Simulation summary

formula  symmetry  case  theory  substitutional energy [eV]
Ag2HgSe2  P-1  Zn substituting for Ag, 1 in 14  r²SCAN  0.4